DFT results

Task: estimate the r²SCAN result for hexagonal ZrNbAlC (P6₃mc).
Answer: hull distance 47 meV per atom, cohesive energy 6.50 eV per atom, DOS at E_F 0.31 per eV per atom, unrenormalised electronic heat capacity coefficient 2.96 mJ/(mol K²) and volumetric mass density 5.86 g/cc

Task: estimate the r²SCAN result for tetragonal La₂NiRhB₂N₂ (P4̄m2).
Answer: hull distance 0.0 meV per atom, cohesive energy 6.15 eV per atom, DOS at E_F 0.27 per eV per atom, unrenormalised electronic heat capacity coefficient 5.12 mJ/(mol K²) and volumetric mass density 7.54 g/cc

Task: estimate the r²SCAN result for CrMnNi6 (P4/mmm).
Answer: hull distance 18 meV per atom, cohesive energy 4.41 eV per atom, DOS at E_F 0.79 per eV per atom, unrenormalised electronic heat capacity coefficient 14.88 mJ/(mol K²) and volumetric mass density 8.62 g/cc

Task: estimate the r²SCAN result for Sr11Au4In9 (Cmmm).
Answer: hull distance 33 meV per atom, cohesive energy 2.92 eV per atom, DOS at E_F 0.40 per eV per atom, unrenormalised electronic heat capacity coefficient 22.6 mJ/(mol K²), volumetric mass density 6.30 g/cc and formation energy E_f calculated with spin–orbit coupling (SOC) -0.636 eV per atom